Simulation summary

BaCaAsF (P4/nmm) | HSE06 | theoretical E_g 2.17 eV
BaNdGaO4 (P212121) | HSE06 (remark: 4f levels left out) | theoretical E_g 5.47 eV